First-principles data

Cd4TeSe3 in Pmm2 | HSE06 | calculated band-gap energy 1.3 eV
Li2Sn3Br8 in No. 12 | HSE06 | calculated band-gap energy 3.1 eV
PbEuTeO6 in No. 149 | HSE06 | calculated band-gap energy 0.0 eV
Na2YSbTe4 in No. 10, keeping the Na2LaSbTe4 lattice | DD-r2SCANH | calculated band-gap energy 1.5 eV
Rb2KAu3Sb2 in R-3m | HSE06 | calculated band-gap energy 1.6 eV
ordered Mg0.5Cd0.5SiP2 in No. 82 | HSE06 | calculated band-gap energy 2.1 eV
ordered Mg2Si0.5Ge0.5O4 in No. 156 | SCAN+rVV10 | calculated band-gap energy 4.7 eV
ordered KCaAs0.5P0.5 in No. 99 | HSE06 | calculated band-gap energy 2.3 eV